Simulation summary

NbMnPd4 [C2/m] was studied in r2SCAN meta-GGA, where its formation energy from the elements equals -0.40 eV/atom.

Rb2Ac2NpS6 [C2/m] was studied in r2SCAN+rVV10, where its width of the fully spin-polarized energy window below the VBM equals 0.62 eV and its energy of the other spin channel's band edge above the conduction band minimum equals 0.62 eV.

CsSiTe3 [P-1] was studied in DFT (PBEsol), where its lowest zone-center optical phonon frequency (negative if imaginary) equals 37.49 1/cm.

K2WOF6 [Cm] was studied in BSE on r2SCAN, where its oxygen K-edge XANES linear dichroic signal equals 7.70 Mb and its E_CBM − E_peak for the first O K-edge XANES peak (BSE) equals 5.7 eV.

Within r2SCAN meta-GGA, TaNiP2 [Pnma] is found to have an ωp of 2.86 eV, a Fermi-surface rms average of vF of 4.07 ×10⁵ m/s, a ρλ of 26.0 ×10⁻¹⁶ Ω m², a ħω_p,min of 2.39 eV, a highest plasma frequency ωp in any direction of 3.22 eV and a product of bulk resistivity and mean free path (ρ0λ) along the optimal axis of 21.8 ×10⁻¹⁶ Ω m².

Within r2SCAN meta-GGA, Lu2RhIr [Fm-3m] is found to have an interband part of Im ε(ω) at a photon energy of 3 eV of 6.0 and an interband part of Im ε(ω) at a photon energy of 5 eV of 14.

Within r2SCAN meta-GGA, brookite TiO2 [Pbca] is found to have an electron effective mass mn* (density of states) of 2.3 m0, a conduction-band effective DOS at room temperature of 8.9e+19 cm⁻³, an energy separation to the next conduction band of 0.17 eV, a hole effective mass mh* of 1.7 m0, a DOS effective mass m*_DOS (holes) of 1.7 m0 and an effective density of states for holes at room temperature of 5.4e+19 cm⁻³. In the lab, TiO2 (anatase, I41/amd) shows a hole mass of 0.8 m_e (298 K).

Cr5Ge3C [P63/mcm] was studied in r2SCAN meta-GGA, where its shear elastic modulus equals 72.4 GPa, its Young's modulus E equals 162 GPa, its Poisson ratio (ν) equals 0.12, its calculated density equals 6.94 g/cm3, its bulk modulus (K) equals 69.7 GPa and its AU equals 0.14.

Within r2SCAN meta-GGA, Sr2Zn5Si3 [P4mm] is found to have a volume of 19.1 Å³ per atom.

Within r2SCAN meta-GGA, Ta14WFe [Cmmm] is found to have a Vzz(W) of 16.1 ×10²¹ V/m², an EFG asymmetry parameter η at the W site of 0.48, a Vzz(Fe) of 0.53 ×10²¹ V/m² and an EFG asymmetry parameter η at the Fe site of 0.46.

Within r2SCAN meta-GGA, CsRb3Mg2Pb2 [Pm] is found to have a me* along b of 0.11 m0, an effective electron mass at 9° to the a direction of 0.13 m0 and a conduction-band effective mass at 9° from the normal to the (001) plane of 0.16 m0.

Within r2SCAN+rVV10, Bi3SbTe6 [R-3m] is found to have a centroid of the Bi-projected phonon DOS of 68 1/cm, a centroid of the Sb-projected phonon DOS of 88 1/cm and a centroid of the Te-projected phonon DOS of 89 1/cm.

Within r2SCAN meta-GGA, the (01-1) surface of Zn2(SeO3)(SeO4) [P1] is found to have a γ_surf of 0.41 J/m².

Within r2SCAN+U, the (110) surface of MgGaVO4 [Imma] (terminated by a half-occupied layer of Ga over MgVO4) is found to have a mean surface energy γ of 1.49 J/m², an energy of filled surface states above the top of the valence band of 0.29 eV, a depth of empty surface states below the conduction band minimum of 0.39 eV and a mean surface stress (fxx + fyy)/2 (tension positive) of 0.6 N/m.

ZnBeTe2 [Pmn21] (at 600 K) was studied in r2SCAN+rVV10, where its lattice thermal conductivity κL of an individual 100 nm crystallite along the a axis equals 4.7 W/m·K, its κL along b in a single 100 nm grain equals 3.6 W/m·K and its grain-interior phonon thermal conductivity parallel to c at 100 nm grain size equals 3.5 W/m·K.

Within DFT (PBEsol), Al7P3As2Sb2 [R3m] is found to have a c44 of 32.03 GPa, a Voigt-Reuss-Hill Poisson ratio ν_VRH of 0.274, a HV (empirical estimate) of 5.665 GPa, a vL (polycrystal) of 5.934 km/s, a vt (polycrystal) of 3.313 km/s and an elastic Debye temperature θD of 383.8 K.